Calculated properties

Within DFT-r2SCAN, LaNi5Cu7 in #44 is found to have a plasma frequency of 3.49 eV, an rms electron group velocity at EF of 3.16 ×10⁵ m/s, an electrical resistivity times electron MFP of 13.5 ×10⁻¹⁶ Ω m², an ωp,min of 3.21 eV, a largest intraband plasma frequency of 3.74 eV and an electrical resistivity times electron mean free path (ρ·λ) for transport along the best axis of 11.7 ×10⁻¹⁶ Ω m².
Fe15O16 in P1 was studied in r²SCAN+U, where its single-crystal elastic constant C11 equals 225 GPa, its single-crystal elastic constant C12 equals 115 GPa, its single-crystal elastic constant C13 equals 118 GPa, its single-crystal elastic constant C22 equals 211 GPa, its single-crystal elastic constant C23 equals 116 GPa and its single-crystal elastic constant C33 equals 235 GPa.
The (101) surface of SrFe2OS2 in Pmmn was studied in DFT-r2SCAN, where its surface energy σ equals 0.5 J m-2.
ZnMnCr2O6 in #146 (evaluated at temperature T = 600 K) was studied in r²SCAN+U, where its phonon frequency at which cumulative κ_lat reaches 50% of the total equals 81 cm-1 and its phonon frequency at which cumulative κ_lat reaches 90% of the total equals 246 cm-1.
Within r²SCAN+rVV10, LaYTe2 in #160 is found to have an optical dielectric constant (real part, 633 nm) of -0.72 and an imaginary part of the dielectric function at 633 nm of 3.8.
Ca3Cu2Ga9 in #71 was studied in DFT-r2SCAN, where its modulus of elasticity in shear equals 45.9 GPa, its tensile modulus equals 112 GPa, its density ρ equals 5.72 g/cc and its B equals 68.0 GPa.
(H3O)Sc(H5O2)F5·2H2O in #7 was studied in r²SCAN+rVV10, where its F 2p PDOS per atom integrated over occupied states equals 5.6 and its occupied F 2p band center relative to the valence band maximum equals -1.89 eV.
Within r²SCAN+rVV10, BaErCuSe3 in #63 (evaluated at temperature T = 600 K) is found to have a phonon frequency at which cumulative κ_lat reaches 50% of the total of 41 cm-1 and a phonon frequency at which cumulative κ_lat reaches 90% of the total of 99 cm-1.